DFT results

| formula | space group | theory | input bandgap (HSE06+SOC) [eV] |
|---|---|---|---|
| orthorhombic WYB₄ | Pbam, no. 55 | r2SCAN's bands fitted to HSE06's (with spin-orbit coupling) | 0.44 |
| CsKTe | P4/nmm | r2SCAN's bands fitted to HSE06's (with spin-orbit coupling) | 2.71 |
| β-NaFeO2-type magnesium silicon nitride | - | r2SCAN's bands fitted to HSE06's (with spin-orbit coupling) | 5.57 |
| Mo2SbAs3O12 | Pm | r2SCAN's bands fitted to HSE06's (with spin-orbit coupling) | 3.05 |